First-principles data

## Sr3LaP3 (P2_13)
r2SCAN+rVV10 and r2SCAN results
strongest infrared line: 153 cm-1
strongest infrared line's intensity: 1657 km/mol
total infrared intensity: 4580 km/mol
highest polar longitudinal frequency: 297 cm-1

## Y4N2Te2S (C2/m)
r²SCAN results
strongest infrared line: 569 cm-1
strongest infrared line's intensity: 3338 km/mol
total infrared intensity: 9151 km/mol
highest polar longitudinal frequency: 671 cm-1

## SnGeS2 (Pmc2_1)
r2SCAN+rVV10 and r2SCAN results
strongest infrared line: 187 cm-1
strongest infrared line's intensity: 916 km/mol
total infrared intensity: 2608 km/mol
highest polar longitudinal frequency: 323 cm-1

## PbZrO3 (lead zirconate) (Pba2)
r²SCAN results
strongest infrared line: 237 cm-1
strongest infrared line's intensity: 1001 km/mol
total infrared intensity: 6921 km/mol
highest polar longitudinal frequency: 777 cm-1

## Ba3Ca3As4P2 (P-62m)
r2SCAN+rVV10 and r2SCAN results
strongest infrared line: 210 cm-1
strongest infrared line's intensity: 892 km/mol
total infrared intensity: 3032 km/mol
highest polar longitudinal frequency: 243 cm-1

## MgHgS2 (R3m)
r²SCAN results
strongest infrared line: 201 cm-1
strongest infrared line's intensity: 506 km/mol
total infrared intensity: 1521 km/mol
highest polar longitudinal frequency: 381 cm-1

## Ba2Zn2P2O (C2/m)
r²SCAN results
strongest infrared line: 174 cm-1
strongest infrared line's intensity: 1151 km/mol
total infrared intensity: 4489 km/mol
highest polar longitudinal frequency: 448 cm-1

## Ca2CoWO6 (R3)
r2SCAN+U and HSE06 results
strongest infrared line: 350 cm-1
strongest infrared line's intensity: 3587 km/mol
total infrared intensity: 10634 km/mol
highest polar longitudinal frequency: 835 cm-1